compound, space group, case, functional, computed band gap at the surface [eV]
monoclinic AlGaS3(010), Cc, "top layer AlGaS3, then AlGaS3", r2SCAN, 2.76